DFT results

Within HSE06 hybrid DFT, hafnium-site magnesium in ferroelectric orthorhombic HfO2 (remark: the host may rearrange around Mg_Hf(+1)) is found to have a net spin moment at charge +1 of 1 μ_B. An interstitial hydrogen atom neighboring gallium-site lithium in β-Ga2O3 [C2/m] was studied in HSE06 hybrid DFT, where its net spin moment at charge +1 equals 2 μ_B, its net spin moment at charge 0 equals 1 μ_B and its net spin moment at charge -1 equals 0 μ_B. Within HSE06 hybrid DFT, silicon-site magnesium neighboring silicon-site germanium in 4H-SiC [P63mc] is found to have a net spin moment at charge +1 of 3 μ_B, a net spin moment at charge 0 of 2 μ_B, a net spin moment at charge -1 of 1 μ_B and a net spin moment at charge -2 of 0 μ_B. A silicon monovacancy neighboring silicon-site arsenic in alpha-quartz SiO2 was studied in HSE06 hybrid DFT, where its net spin moment at charge 0 equals 1 μ_B. Within HSE06 hybrid DFT, an oxygen monovacancy neighboring tin-site indium in tetragonal rutile SnO2 is found to have a net spin moment at charge +1 of 0 μ_B. Within HSE06 hybrid DFT, Y on Hf's site in HfSiO4 [I41/amd] is found to have a net spin moment at charge 0 of 1 μ_B and a net spin moment at charge -1 of 0 μ_B. Cl on S's site next to P on S's site in 2H-MoS2 [P63/mmc] was studied in HSE06 hybrid DFT, where its net spin moment at charge 0 equals 0 μ_B and its net spin moment at charge -1 equals 1 μ_B.